Simulation summary

Formula & Space group & System & Method & Result \\
\hline
Zn5Au4K3 & P-3m1 & wavelength: 633, thickness: 10 & r2SCAN+rVV10 & yellowness b* 3; chroma C* 4; share of sunlight that a flat surface absorbs 35 %; transmittance of daylight through a film 10 nm thick 62 %; width of the hyperbolic range of photon energy 1.22 eV; contrast of the reflectance between polarisations at 633 nm 67 points \\
Ga2Nb3Ti3B & P-62m & no spin & r²SCAN & volume 15.8 Å³ per atom \\